When Mn2CoNi3Au2N (Fmm2, #42) is calculated with OFR2 (remark: another spin order may be lower), the total magnetic moment is 9.04 μB per formula unit. We ran r²SCAN+rVV10 on Tl2MgCl4 (I-42m, #121) and found that its magnetic moment is 0.00 μB/formula unit. When Li2BaMg2Ge2 (R-3m) is calculated with r²SCAN+rVV10, the total spin moment is 0.00 μB/formula unit. We ran r²SCAN+U on Ru2VO4F2 (Cmmm, #65) (remark: the magnetic order is undecided) and found that its total magnetic moment per formula unit is 2.46 μB. When LiTa3O8 (C2/c, #15) is calculated with r2SCAN, the total magnetic moment per formula unit is 0.00 μB. We ran LDA on CsV2S2O (P4/mmm, #123) and found that its magnetic moment is 0.00 μB per formula unit. When HFeO2 (Pmn21) is calculated with rSCAN (remark: other calculations of this phase find no net moment), the net moment per formula unit is 1.0 μB. When ReMoSe4 (P-6m2) is calculated with rev-vdW-DF2, the total magnetic moment per formula unit is 0.34 μB.